* Fr2Se3V (space group Cmcm): r2SCAN+rVV10 magnetic moment 0.17 μB per atom